{"formula": "YO(OH)", "sg": "P21/m", "xc": "r2SCAN+rVV10", "formation energy per atom [eV per atom]": -2.92}
{"formula": "ordered Hf₀.₂₅Ti₀.₇₅O₂", "sg": "P3m1, trigonal", "xc": "r2SCAN", "remark": "doubtful: it includes the strain energy of another functional's geometry", "formation energy per atom [eV per atom]": -3.30}
{"formula": "CrTlTe₂", "sg": "P-3m1, trigonal", "xc": "r2SCAN", "formation energy per atom [eV per atom]": -0.45}
{"formula": "EuBiB₂O₆", "sg": "R-3, rhombohedral", "xc": "r2SCAN", "formation energy per atom [eV per atom]": -2.46}
{"formula": "Li₂NaF₃", "sg": "Immm, orthorhombic", "xc": "PBEsol", "formation energy per atom [eV per atom]": -2.84}
{"formula": "ordered Sc₀.₅Ga₀.₅N", "sg": "R3m, rhombohedral", "xc": "PET-OMat-S+D3(BJ) (machine-learned potential)", "formation energy per atom [eV per atom]": -1.11}
{"formula": "Ba2NF", "sg": "I41/amd", "xc": "r2SCAN", "formation energy per atom [eV per atom]": -1.92}
{"formula": "Ni₃Ti₂Si", "sg": "P6₃/mmc, hexagonal", "xc": "r2SCAN", "formation energy per atom [eV per atom]": -0.64}
{"formula": "Mo₂NbTi", "sg": "Fm-3m, cubic", "xc": "r2SCAN", "formation energy per atom [eV per atom]": -0.08}
{"formula": "Hf₂TaC₃", "sg": "P-3m1, trigonal", "xc": "PBE", "formation energy per atom [eV per atom]": -0.95}
{"formula": "AgHgGaTe3", "sg": "Cm", "xc": "HSE06+D3", "formation energy per atom [eV per atom]": -0.25}
{"formula": "CaTe₂Br", "sg": "Cmcm, orthorhombic", "xc": "LDA", "formation energy per atom [eV per atom]": -1.16}
{"formula": "InLiS₂", "sg": "Pmc2₁, orthorhombic", "xc": "HSE06+D3", "formation energy per atom [eV per atom]": -1.10}
{"formula": "MnNiCuO₄", "sg": "Imma, orthorhombic", "xc": "r2SCAN", "formation energy per atom [eV per atom]": -1.43}
{"formula": "NaIn(CO3)2", "sg": "P2/c", "xc": "HSE06", "formation energy per atom [eV per atom]": -1.61}
{"formula": "CrAl₃O₆", "sg": "R-3, rhombohedral", "xc": "r2SCAN+U", "formation energy per atom [eV per atom]": -3.13}
{"formula": "half-Heusler MgNaP", "xc": "r2SCANh", "formation energy per atom [eV per atom]": -0.69}
{"formula": "TiSrN₂", "sg": "P4/nmm, tetragonal", "xc": "r2SCAN", "formation energy per atom [eV per atom]": -1.62}
{"formula": "Bi₂Fe", "sg": "Pnnm, orthorhombic", "xc": "r2SCAN", "formation energy per atom [eV per atom]": 0.31}
{"formula": "OsReU₂", "sg": "Pmm2, orthorhombic", "xc": "r2SCAN", "formation energy per atom [eV per atom]": 0.01}
{"formula": "Rh₂Fe₆N", "sg": "I4/mmm, tetragonal", "xc": "r2SCAN", "formation energy per atom [eV per atom]": -0.04}
{"formula": "YPtSi", "sg": "Pnma", "xc": "r2SCAN", "formation energy per atom [eV per atom]": -1.28}
{"formula": "Tc₂MnNiO₆", "sg": "R-3, rhombohedral", "xc": "r2SCAN+rVV10", "formation energy per atom [eV per atom]": -1.65}
{"formula": "RuWSi", "sg": "F-43m, cubic", "xc": "r2SCAN", "formation energy per atom [eV per atom]": -0.20}